DFT results

When trigonal Ge1 Mn1 O6 Te1 (No. 149) is calculated with r²SCAN+U+rVV10, the unit cell volume is 393.5 Å³ and the number of formula units Z is 4.
We ran LDA on B2 MnPd (remark: not the ground state) and found that its unit cell volume (Z = 1) is 27.75 Å³.
When Ta2Rh2In (I4/mmm) is calculated with HSE06, the cell volume V (10 atoms) is 168.1 Å³.
We ran r2SCAN on orthorhombic Cd9 Pd4 Y11 (No. 65) and found that its volume of the conventional unit cell is 1164 Å³ and its number of atoms in the cell is 48.
When trigonal In2 S6 Zn3 (No. 156) is calculated with r²SCAN+rVV10, the volume of the unit cell is 234.1 Å³, the number of formula units Z is 1 and the volume per atom is 21.28 Å³.
When orthorhombic Hf2 Mn1 Pt4 V1 (No. 65) is calculated with HSE06, the unit-cell volume (16 atoms) is 262.2 Å³.
When tetragonal Ga1 Li2 O4 Tl1 (No. 121) is calculated with r2SCAN, the cell volume V (16 atoms) is 190.2 Å³ and the volume per atom is 11.89 Å³.
When orthorhombic K2 Li2 Sn1 Te4 (No. 42) is calculated with r2SCAN, the volume of the conventional unit cell (Z = 4) is 1161 Å³.